- Ca3VN3(010) [Cmcm]/MoSe2(0001) [P6_3/mmc] heterostructure: r²SCAN+rVV10 with HSE06 band edges valence-band offset (Ca3VN3 minus MoSe2) 0.431 eV, conduction-band offset (Ca3VN3 minus MoSe2) 0.937 eV
- AlN(11-20) [P6_3mc]/ScAl3N4(010) [Cm] [wurtzite (11-20)] heterostructure: r²SCAN+rVV10 with HSE06 band edges valence-band offset (AlN minus ScAl3N4) -0.105 eV, conduction-band offset (AlN minus ScAl3N4) 0.499 eV
- Fm-3m GeTe(111) on P-3m1 HfS2(0001): r²SCAN+rVV10 with HSE06 band edges valence-band offset (GeTe minus HfS2) 1.84 eV, conduction-band offset (GeTe minus HfS2) 0.28 eV
- Si2CN4(100) [Aea2]/GeO2(10-11) [P3_121] heterostructure: r²SCAN+rVV10 with HSE06 band edges valence-band offset (Si2CN4 minus GeO2) 2.03 eV, conduction-band offset (Si2CN4 minus GeO2) 2.36 eV
- NaBr(100) [Fm-3m]/AlInAs2(001) [P-4m2] [zincblende (100)] heterostructure: r²SCAN+rVV10 with HSE06 band edges valence-band offset (NaBr minus AlInAs2) -2.98 eV, conduction-band offset (NaBr minus AlInAs2) 0.963 eV
- CuGaSe2(110) [I-42d]/ZnGeP2(110) [I-42d] heterostructure: r²SCAN+rVV10 with HSE06 band edges (remark: not checked against measurements) valence-band offset (CuGaSe2 minus ZnGeP2) -0.01 eV, conduction-band offset (CuGaSe2 minus ZnGeP2) -0.51 eV
- LaCuOSe(101) [P4/nmm]/Lu2SiO5(11-1) [C2/c] heterostructure: r²SCAN+rVV10 with HSE06 band edges valence-band offset (LaCuOSe minus Lu2SiO5) 3.72 eV, conduction-band offset (LaCuOSe minus Lu2SiO5) -0.17 eV
- CaO(100) [Fm-3m]/ScAlN2(010) [Pmc2_1] [wurtzite (10-10)] heterostructure: r²SCAN+rVV10 with HSE06 band edges valence-band offset (CaO minus ScAlN2) -1.39 eV, conduction-band offset (CaO minus ScAlN2) -0.29 eV
- PbTiO3(210) [P4mm]/BiOF(001) [P4/nmm] heterostructure: r²SCAN+rVV10 with HSE06 band edges valence-band offset (PbTiO3 minus BiOF) 2.04 eV, conduction-band offset (PbTiO3 minus BiOF) 0.693 eV
- Na2S(111) [Fm-3m]/Sm2O2Se(01-11) [P-3m1] heterostructure, coincidence cell 2: r²SCAN+rVV10 with HSE06 band edges (remark: 4f levels left out) valence-band offset (Na2S minus Sm2O2Se) -0.139 eV, conduction-band offset (Na2S minus Sm2O2Se) 0.475 eV
- GaAs(100) [F-43m]/AlInP2(001) [P-4m2] [zincblende (100)] heterostructure, coincidence cell 4: HSE06 (remark: not checked against measurements) valence-band offset (GaAs minus AlInP2) 0.68 eV, conduction-band offset (GaAs minus AlInP2) -0.17 eV; vs lab value: the interface of GaAs with In0.5Al0.5P: valence band offset = 0.62 eV (GaAs's edge is the higher), conduction band offset = 0.31 eV (In0.5Al0.5P's edge is the higher)
- Fm-3m LiF(100) on Fm-3m Li2S(110), fit 3: r²SCAN+rVV10 with HSE06 band edges valence-band offset (LiF minus Li2S) -4.46 eV, conduction-band offset (LiF minus Li2S) 3.06 eV
- Sr2ZnN2(001) [I4/mmm]/MgSe(100) [Fm-3m] heterostructure: r²SCAN+rVV10 with HSE06 band edges valence-band offset (Sr2ZnN2 minus MgSe) -0.67 eV, conduction-band offset (Sr2ZnN2 minus MgSe) -1.58 eV
- YCuS2(101) [Pnma]/Si(100) [Fd-3m] heterostructure, coincidence cell 2: r²SCAN+rVV10 with HSE06 band edges valence-band offset (YCuS2 minus Si) -1.24 eV, conduction-band offset (YCuS2 minus Si) 0.298 eV
- KInTe2(110) [I4/mcm]/InSiTe3(0001) [P-31m] heterostructure: r²SCAN+rVV10 with HSE06 band edges valence-band offset (KInTe2 minus InSiTe3) 0.606 eV, conduction-band offset (KInTe2 minus InSiTe3) 1.34 eV
- Pnma CaZrO3(100) on C2/c Y2MoO6(010), fit 2: r²SCAN+rVV10 with HSE06 band edges valence-band offset (CaZrO3 minus Y2MoO6) -0.334 eV, conduction-band offset (CaZrO3 minus Y2MoO6) 1.97 eV